DFT results

With HSE06+D3(BJ), we obtain for Hf₃Te₂ (I4/mmm) a softest optical mode frequency at q = 0 (negative if unstable) of 70.39 cm⁻¹.
With PET-OMat-S (machine-learned potential), we obtain for Sc₃NiCu₂ (Cmmm) (under biaxial strain of +3% in the (001) plane) a softest optical mode frequency at q = 0 (negative if unstable) of 35.10 cm⁻¹.
With GGA-PBEsol, we obtain for V₇Pt (Im3̄m) a softest optical mode frequency at q = 0 (negative if unstable) of 156.8 cm⁻¹, an e-ph coupling constant of 0.294 and a mean free path le of conduction electrons at room temperature of 7.292 nm.
With GGA-PBEsol, we obtain for AgHg2BSe2S2 (Pmn21) a softest optical mode frequency at q = 0 (negative if unstable) of 13.93 cm⁻¹.
Calculations on ordered Ba₀.₅Ca₀.₅S (R3̄m) (under biaxial strain of +0.8% in the (0001) plane) with r2SCAN meta-GGA yield a softest optical mode frequency at q = 0 (negative if unstable) of 105.8 cm⁻¹.
With GGA-PBEsol, we obtain for Hf₃SnO₈ (I4̄2m) (under biaxial strain of +1.2% in the (001) plane) a softest optical mode frequency at q = 0 (negative if unstable) of 55.49 cm⁻¹, an average ε∞ of 5.186, a long-wavelength index of refraction (isotropic average) of 2.277 and a birefringence (ne − no) of -0.117.
Calculations on Sc₂ZnAl (P4/mmm) ((110) plane strained biaxially by +3%, remaining dimensions unchanged) with HSE06 hybrid DFT yield a softest optical mode frequency at q = 0 (negative if unstable) of 140.4 cm⁻¹.
With GGA-PBEsol, we obtain for LaLuS2 (R3m) a softest optical mode frequency at q = 0 (negative if unstable) of 101.2 cm⁻¹, a ρph(300 K) in the ab plane of 20.01 μΩ cm, a phonon resistivity ρph parallel to c at room temperature of 47.27 μΩ cm, an e-ph coupling constant of 0.175 and a mean free path le of conduction electrons at room temperature of 14.17 nm.
Calculations on WNbGeSi₃ (Cm) with GGA-PBEsol yield a softest optical mode frequency at q = 0 (negative if unstable) of 154.4 cm⁻¹, an e-ph coupling constant of 0.225 and a mean free path le of conduction electrons at room temperature of 12.71 nm.
With PET-OMat-S (machine-learned potential), we obtain for Co4Pd (Immm) a softest optical mode frequency at q = 0 (negative if unstable) of 100.3 cm⁻¹.
With MACE-MPA-0 (machine-learned potential), we obtain for LaCo₃Pd₂ (Cmmm) (uniaxial strain ∥ [010]: -3%) a softest optical mode frequency at q = 0 (negative if unstable) of 77.47 cm⁻¹.
With SevenNet-l3i5 (machine-learned potential), we obtain for KCuTe (Cmcm) (remark: doubtful: it relaxed to a cell whose proportions differ from the given one's by over 8%) a softest optical mode frequency at q = 0 (negative if unstable) of 32.64 cm⁻¹.
Calculations on Lu₂SiS (R3̄m) with GGA-PBEsol yield a softest optical mode frequency at q = 0 (negative if unstable) of 99.66 cm⁻¹.
Calculations on CsRb3K2As2 (P3m1) (-2% uniaxial strain along [0001]) with GGA-PBEsol yield a softest optical mode frequency at q = 0 (negative if unstable) of 37.45 cm⁻¹.
With HISS, we obtain for wurtzite BN (applied [11̄00]–[112̄0] shear of +3.38%) a softest optical mode frequency at q = 0 (negative if unstable) of 499.4 cm⁻¹.
With PET-OMAD-S (machine-learned potential), we obtain for BaAgI₅Br (P1) a softest optical mode frequency at q = 0 (negative if unstable) of 21.14 cm⁻¹.
Calculations on Al3NPAs (P3m1) (-1% uniaxial strain along [1-100]) with PET-OMAD-S (machine-learned potential) yield a softest optical mode frequency at q = 0 (negative if unstable) of 47.18 cm⁻¹.
Calculations on LaYHgZn (F4̄3m) with HSE06 hybrid DFT yield a softest optical mode frequency at q = 0 (negative if unstable) of 65.20 cm⁻¹.
Calculations on FeAuF6 (R-3) with GGA-PBEsol yield a softest optical mode frequency at q = 0 (negative if unstable) of 71.53 cm⁻¹.
Calculations on HfZrNbTe₆ (P3m1) (under biaxial strain of -1.6% in the (0001) plane) with r2SCAN+rVV10 yield a softest optical mode frequency at q = 0 (negative if unstable) of 19.91 cm⁻¹.
Calculations on Na₂LaBiS₄ (P2/m) (uniaxial strain ∥ [100]: +1%) with r2SCAN meta-GGA yield a softest optical mode frequency at q = 0 (negative if unstable) of 40.38 cm⁻¹, an average ε∞ of 5.934 and a long-wavelength index of refraction (isotropic average) of 2.436.
Calculations on ordered In₀.₄Al₀.₆N (R3m) (at 20 GPa) with r2SCAN+D4 yield a softest optical mode frequency at q = 0 (negative if unstable) of 52.31 cm⁻¹, an average ε∞ of 5.117 and a long-wavelength index of refraction (isotropic average) of 2.262.
With GGA-PBEsol, we obtain for RhPt₃Zn₄ (P4/mmm) (applied [100]–[001] shear of +3%) a softest optical mode frequency at q = 0 (negative if unstable) of 68.67 cm⁻¹.
With r2SCAN meta-GGA, we obtain for TiIr (Cmmm) (under biaxial strain of +1.5% in the (001) plane) a softest optical mode frequency at q = 0 (negative if unstable) of 97.33 cm⁻¹.